DFT results

crystal & space group & method & unit cell volume (Z = 1) [Å³] \\
\hline
ZrPb2S5Se & P3m1 & r²SCAN+D3(BJ) & 220.2 \\